Computed values

zinc-blende gallium nitride, +1.5% shear deformation between [110] and [001] by PBEsol+D3(BJ) -> minimum optical phonon frequency ω_min at the Γ point (imaginary modes negative) 547.3 cm⁻¹, mean clamped-ion dielectric constant 5.912, static refractive index n(0) averaged over directions 2.431; vs experiment: unstrained GaN (zinc blende, F-43m): electronic permittivity 5.35 (single crystal, 300 K); unstrained GaN (zincblende, F-43m): refractive index 2.5 (at 413 nm)
tetragonal NaBeP (P4/nmm) by DFT-LDA -> calculated lowest direct band-gap energy E_dir 1.517 eV
monoclinic Sr2Li2BiSbTe6 (Pm), superlattice, 1/1 stacking by HSE06 hybrid DFT -> crystallographic density Dx 5.491 g/cm3, mean nearest-neighbour distance 2.954 Å, a-axis lattice constant 9.246 Å, unit-cell parameter b 4.453 Å, unit-cell edge length c 9.719 Å, interaxial angle β in the conventional cell 103.7 °
tetragonal AgMg2GaO4 (I-42m) by rSCAN (remark: doubtful: it includes the strain energy of another functional's geometry) -> formation energy from the elements -2.14 eV per atom
orthorhombic strontium titanate (Imma), point defect Li_Sr, defect formation energy minimized over growth conditions by r²SCAN with HSE06 band edges (remark: By its imaginary polar vibration the perfect crystal would distort at 0 K, and these numbers are for the undistorted form) -> defect formation energy of the +1 charge state for EF at the valence band edge 1.80 eV, defect formation energy of the -1 charge state for EF at the valence band edge 2.80 eV
RbHSe (P21/m) by HSE06 hybrid DFT -> crystallographic density Dx 3.038 g/cm3, mean nearest-neighbour distance 2.037 Å, a-axis lattice constant 4.738 Å, unit-cell parameter b 5.412 Å, unit-cell edge length c 7.192 Å, interaxial angle β in the conventional cell 101.2 °
rhombohedral Rb4CrNp3S8 (R-3m) by r²SCAN+rVV10 -> average volume per atom 26.8 Å³/atom
AgSr2Br5 (C2/c) by DFT (PBEsol) -> total (electronic + ionic) dielectric constant 10.7
YGa2(11-20) [P6/mmm]/CaIn2P2(0001) [P63/mmc] interface by r²SCAN+rVV10 with HSE06 band edges (remark: this method failed a lab check: a barrier's change between two metals on one substrate) -> n-type barrier height 0.88 eV, p-type barrier height 0.26 eV
orthorhombic La2AuZn3 (Pmm2) by r2SCAN meta-GGA -> free-carrier plasma energy without interband screening 3.72 eV, unscreened plasma energy (minimum over polarisation directions) 3.57 eV, lowest volume plasmon energy Ep 12.22 eV, −ε1/ε2 at 633 nm 0.63, opaque-surface solar absorptance α_sol 34 %, visible light transmittance of a 10 nm film 34 %
tetragonal Fe5Al4Si (P4/mmm) by r2SCAN meta-GGA -> formation energy from the elements -0.22 eV per atom
Ruddlesden-Popper Ca4Ti3O10, temperature: 300 K by r2SCAN meta-GGA -> κ_lat 2.6 W/(m·K), κ_lat without phonon-isotope scattering 2.6 W/(m·K), phonon thermal conductivity κph in grains of size 100 nm 2.4 W/(m·K), lattice thermal diffusivity 0.92 mm²/s, constant-volume volumetric heat capacity ρc_v 2.79 MJ/(m³ K), heat-capacity-weighted anharmonic linewidth (% of frequency) 4.7
rhombohedral Sr6BiFe(BO3)6 (R-3) by r²SCAN+U -> magnitude of e²qQ/h at the B site 3.04 MHz, highest-frequency B NQR line 1.53 MHz
Y2Zn3Al (Imm2) by r2SCAN meta-GGA -> N(EF) 0.71 per eV per atom
tetragonal Pd5SbAs (P4/mmm) by r2SCAN meta-GGA -> NN Pd–As separation 2.51 Å, NN Pd–Sb separation 2.86 Å
orthorhombic CaCu2ZnGa (Imm2) by r2SCAN meta-GGA -> calculated band gap 0.00 eV
monoclinic Bi2InS4Cl (C2/m) by r²SCAN and r²SCAN+rVV10 -> total (electronic + ionic) dielectric constant 39.3
tetragonal Ca2Rh3ZnGa4 (P-4m2) by r2SCAN meta-GGA -> bulk modulus 99 GPa
orthorhombic ThRe4P2 (Cmmm) by r2SCAN meta-GGA -> N(EF) 0.27 per eV per atom
cubic Ca2CoH6 (Fm-3m) by r2SCAN meta-GGA -> max. atomic moment 0.52 Bohr magnetons, μ0M 0.00 T, unsigned degree of spin polarisation at EF 0.00 %, energy change from FM to the most stable non-FM ordering -30 meV per magnetic atom
rhombohedral NaLi2AlF6 (R-3) by DFT (PBEsol) -> minimum optical phonon frequency ω_min at the Γ point (imaginary modes negative) 125.2 cm⁻¹, mean clamped-ion dielectric constant 1.951, static refractive index n(0) averaged over directions 1.397, optical anisotropy Δn (ne − no) 0.008
monoclinic Mn2Ga2Ge (C2/m) by r2SCAN meta-GGA -> number of electrons in occupied 3d states per Mn atom 5.8, normalized first moment of the occupied Mn 3d projected density of states about EF -2.65 eV, number of electrons in occupied 4s states per Ga atom 1.2, normalized first moment of the occupied Ga 4s projected density of states about EF -6.80 eV, number of electrons in occupied 4p states per Ga atom 2.2, normalized first moment of the occupied Ga 4p projected density of states about EF -3.77 eV
rhombohedral Sc4Pd2CuAl (R-3m) by r2SCAN meta-GGA -> resistivity–mean free path product along the worst axis 16.0 ×10⁻¹⁶ Ω m²
trigonal CaPtIrO6 (P-31c), temperature: 300 K by r2SCAN meta-GGA -> Λ_median of heat-carrying phonons 35 nm, median heat-carrier speed 2.4 km s⁻¹, τ_median of heat-conducting phonons 15 ps
AlVO4 (F-43m), +2% biaxial strain in the (001) plane by r2SCAN meta-GGA -> minimum optical phonon frequency ω_min at the Γ point (imaginary modes negative) 43.85 cm⁻¹
trigonal Ca3AuIn3Ge2 (P31m), point defect H_i^0, pure-element reservoirs, 27-atom supercell by SCAN+rVV10 (remark: doubtful: it includes the strain energy of another functional's geometry) -> E_f 0.44 eV
triclinic C13H10BrN5O8 (P1) by r²SCAN+rVV10 -> number of electrons in occupied 2p states per N atom 2.5, normalized first moment of the occupied N 2p projected density of states about the VBM -6.95 eV, number of electrons in occupied 4p states per Br atom 4.9, normalized first moment of the occupied Br 4p projected density of states about the VBM -2.32 eV
V12MoAl3 (Pmmm) by r2SCAN meta-GGA -> Fermi-level DOS projected onto V 3d orbitals (per eV per V atom) 1.34, Fermi-level DOS projected onto Mo 4d orbitals (per eV per Mo atom) 0.30, Fermi-level DOS projected onto Al 3p orbitals (per eV per Al atom) 0.22
Sn2As2Te5 (P-3m1), As vacancy, in the growth that favours it most by r²SCAN+rVV10 with HSE06 band edges (remark: Its formation energy is below zero at every Fermi level, so either the crystal takes up this defect in bulk, or a competing phase that would limit it isn't listed) -> defect formation energy of the 0 charge state for EF at the valence band edge -0.31 eV, defect formation energy of the -1 charge state for EF at the valence band edge -0.31 eV, defect formation energy of the -2 charge state for EF at the valence band edge -0.31 eV, defect formation energy of the -3 charge state for EF at the valence band edge -0.30 eV
monoclinic NaSr2IO6 (P21/c) by r2SCAN meta-GGA -> bulk modulus 80 GPa
Ir2Si/Si(110) interface, with Pt segregated at the interface by r2SCAN meta-GGA -> interfacial energy per unit area (γ_int) -0.56 J/m²
hexagonal La2NiP2 (P63/mmc) by r2SCAN meta-GGA -> formation energy from the elements -1.47 eV per atom